KZnAs (0001) surface in P6<sub>3</sub>/mmc, hexagonal; r2SCAN+rVV10; VBM depth below vacuum 1.05 eV
Ca<sub>16</sub>Ge<sub>15</sub>SiN<sub>32</sub> (100) surface in I-4, tetragonal; DFT (r2SCAN); γ<sub>surf</sub> 2.57 J/m2